RaU2O7 (I41/amd, No. 141) | r²SCAN shifted to the HSE06 gap | photon energy hν at the 1 per micron onset of direct absorption: 4.28 eV | calculated absorption onset relative to the band gap: 0.22 eV | photon energy hν at the 10 per micron onset of direct absorption: 4.44 eV | α_direct at λ = 589 nm: 0.00 per μm | maximum theoretical PV efficiency for a 0.5-micrometer-thick absorber (direct absorption only): 0.0 %
CaV2O4 (C2221, No. 20) | r²SCAN+U shifted to the HSE06 gap | photon energy hν at the 1 per micron onset of direct absorption: 2.92 eV | calculated absorption onset relative to the band gap: 0.02 eV | photon energy hν at the 10 per micron onset of direct absorption: 2.93 eV | α_direct at λ = 589 nm: 0.00 per μm | maximum theoretical PV efficiency for a 0.5-micrometer-thick absorber (direct absorption only): 5.5 %
C3HClS3 (P21/c, No. 14) | r²SCAN+rVV10 shifted to the HSE06 gap | photon energy hν at the 1 per micron onset of direct absorption: 3.08 eV | calculated absorption onset relative to the band gap: 0.06 eV | photon energy hν at the 10 per micron onset of direct absorption: 3.20 eV | α_direct at λ = 589 nm: 0.00 per μm | maximum theoretical PV efficiency for a 0.5-micrometer-thick absorber (direct absorption only): 3.7 %
6H-rubidium magnesium trifluoride | r²SCAN shifted to the HSE06 gap | photon energy hν at the 1 per micron onset of direct absorption: 9.42 eV | calculated absorption onset relative to the band gap: 0.12 eV | photon energy hν at the 10 per micron onset of direct absorption: 10.25 eV | α_direct at λ = 589 nm: 0.00 per μm | maximum theoretical PV efficiency for a 0.5-micrometer-thick absorber (direct absorption only): 0.0 %